crystal	space group	system	method	remark	result	experimental value
FeRuPtAu5	Pmm2	-	DFT (PBEsol)	-	energy of formation 0.19 eV/atom	-
Ba2CuO2Br	R-3m	electrons	HSE06 with spin–orbit coupling	-	Seebeck coefficient at 300 K (doping 1e+18 per cm³) -596 μV/K; Seebeck coefficient at 300 K (doping 1e+19 per cm³) -399 μV/K; Seebeck coefficient at 300 K (doping 1e+20 per cm³) -210 μV/K; Seebeck coefficient at 300 K (doping 1e+21 per cm³) -69 μV/K	-
Sr3Ga2P4	Pnnm	hole carriers	r²SCAN with spin–orbit coupling	The undoped crystal's own electrons and holes change the coefficient by 10 μV/K or more up to 10¹⁹ per cm³ at 900 K, and the second set's often at heavier doping and lower temperature too. Those values hang on the gap, and on giving electrons and holes the same relaxation time. r2SCAN usually makes a gap too narrow. HSE06 gives these bands a gap of 1.20 eV	Seebeck coefficient at 900 K (doping 1e+18 per cm³) 180 μV/K; Seebeck coefficient at 900 K (doping 1e+19 per cm³) 409 μV/K; Seebeck coefficient at 900 K (doping 1e+20 per cm³) 228 μV/K; Seebeck coefficient at 900 K (doping 1e+21 per cm³) 73 μV/K	-
GdFeB4	Pbam	-	DFT (r2SCAN)	-	magnetisation 1.09 T; spin polarisation at Fermi level -21 %	-
Ba2BiAlTe5	Cmc21	-	r²SCAN+rVV10	-	mean Bader charge (Ba) 1.41 e; mean Bader charge (Bi) 0.86 e; mean Bader charge (Al) 1.93 e; mean Bader charge (Te) -1.12 e	-
RbMgBi	P4/nmm	(110) biaxial strain, ε = -2.25%	DFT-LDA	-	energy relative to the unstrained cell 5.857 meV/atom; mean in-plane stress, positive in tension -1.321 GPa	-
Ba2NiCoN2	Pmmm	-	DFT (r2SCAN)	-	field gradient Vzz (Ba) -25.4 ×10²¹ V/m²; field gradient's asymmetry (Ba) 0.01; quadrupole coupling size (Ba) 145 MHz; highest NQR line (Ba) 72.5 MHz; field gradient Vzz (Ni) -1.14 ×10²¹ V/m²; field gradient's asymmetry (Ni) 0.93	-
SmCoC2	Cc	-	DFT (r2SCAN)	-	net moment without 4f moments 0.00 μB per formula unit	-
AlGaV2O8	Cm	-	hybrid DFT (HSE06)	-	mean distance from Al to its 6 nearest neighbours 1.905 Å; mean distance from Ga to its 6 nearest neighbours 1.959 Å	-
WMoSe4	Cmm2	interstitial H	hybrid DFT (HSE06)	-	transition level above valence band (+1/0) 1.06 eV; transition level below conduction band (+1/0) 0.44 eV	-
Ca6P2NBr3	C2/m	-	r²SCAN+rVV10	-	electrons per atom (filled shells, P 3p) 5.0; band centre from the valence band top (filled shells, P 3p) -0.70 eV; electrons per atom (filled shells, N 2p) 4.9; band centre from the valence band top (filled shells, N 2p) -0.98 eV; electrons per atom (filled shells, Br 4p) 5.7; band centre from the valence band top (filled shells, Br 4p) -4.37 eV	-
lead niobate	C2/m	-	MACE-MPA-0 (machine-learned potential)	-	shear modulus (Hill average) 37.50 GPa; Young's modulus (Hill average) 98.92 GPa; Poisson's ratio (Hill average) 0.319; longitudinal speed of sound in a polycrystal 4.932 km/s; transverse speed of sound in a polycrystal 2.543 km/s; elastic Debye temperature 339.6 K	PbNb2O6 (Amm2): longitudinal speed of sound 3300 m/s (poled piezoelectric ceramic); PbNb2O6 (phase not stated): Young's modulus 34 GPa (ceramic)